Compound & Symmetry & Functional & HSE06 lattice thermal conductivity in the a direction at 300 K from the phonon BTE [W/(m K)] & HSE06 phonon thermal conductivity in the b direction at 300 K from Boltzmann transport theory [W/(m K)] & Lattice thermal conductivity along the c axis at 300 K (BTE, HSE06) [W/(m K)] & Cutoff MFP giving half of the total lattice thermal conductivity at 300 K by the BTE with the HSE06 hybrid functional [nm] & Directionally averaged lattice thermal conductivity κ_L of the isotopically pure crystal at 300 K from the HSE06 phonon BTE [W/(m K)] & 4ph share of the total scattering rate of heat-carrying phonons at 300 K (HSE06 phonon BTE) [%] \\
\hline
Ga2SiTe & I-42d & hybrid DFT (HSE06) & 11.69 & 11.69 & 10.17 & 150.1 & 11.53 & 9.5 \\
La6WO12 & R-3 & hybrid DFT (HSE06) & 2.83 & 2.83 & 3.30 & 25.8 & 2.99 & 7.1 \\
BeCdGe2P4 & I-4 & hybrid DFT (HSE06) & 22.85 & 22.85 & 19.47 & 415.6 & 23.62 & 6.5 \\